Formula & Space group & Theory & Result \\
\hline
NbNiRhZn & I-4m2, No. 119 & r²SCAN & unit cell volume (8 atoms) 109.8 Å³ \\
HfNi2P2 & I4/mmm, No. 139 & HSE & unit cell volume (Z = 2) 126.4 Å³ \\
K3NaSe2 & P-4m2, No. 115 & GGA-PBEsol & unit cell volume 205.7 Å³; number of formula units Z 1 \\
S4Se2Sn2W & C2/m, No. 12 & rev-vdW-DF2 & unit cell volume (Z = 2) 407.5 Å³; volume per atom 22.64 Å³ \\
CdGe2MgP4 & I-4, No. 82 & r²SCAN & unit cell volume (16 atoms) 355.3 Å³ \\
Cu4GeSiTi3 & P-6, No. 174 & PET-OMAD-S (machine-learned potential) & unit cell volume (9 atoms) 121.7 Å³ \\
Ba2InTe5Y & Cmc21, No. 36 & GGA-PBE & unit cell volume (36 atoms) 1344 Å³; volume per atom 37.33 Å³ \\
TaW2 & Fmmm, No. 69 & DFT-LDA & unit cell volume (12 atoms) 191.0 Å³ \\